First-principles data

When Ag2HgSiS2Se2 (C2, no. 5) is calculated with r2SCAN meta-GGA, the hole conductivity effective mass (directional harmonic mean) is 0.965 m₀. When the (1 0 0) facet of Cu2GeS3 (copper germanium sulphide) (Imm2, no. 44) is calculated with r2SCAN meta-GGA, the specific surface energy is 0.38 J/m².